Compound; Space group; Method; Spin polarisation of the current, negative for the minority spin [%]; Lowest plasma frequency of any direction [eV]; Highest plasma frequency of any direction [eV]; Resistivity times mean free path [10⁻¹⁶ Ω m²]; Resistivity times mean free path, along the best axis [10⁻¹⁶ Ω m²]; Resistivity times mean free path, along the worst axis [10⁻¹⁶ Ω m²]
MgPt2Zn4; P42/mnm; r2SCAN; 0.00; 5.88; 7.71; 10.7; 7.9; 12.9